Calculated properties

At the HSE level, As2Ga2InN (Imm2) shows a unit cell volume of 239.3 Å³ and a number of formula units Z of 2. According to r²SCAN, CoRh2Ti (C2/m) (remark: doubtful) has a unit cell volume (8 atoms) of 108.2 Å³ and a volume per atom of 13.53 Å³. At the r²SCAN level, MnCo2B4 (Immm) shows a unit cell volume (14 atoms) of 107.2 Å³. At the PET-OMAD-S (machine-learned potential) level, hexagonal Pt2Si shows a unit cell volume (Z = 3) of 128.9 Å³.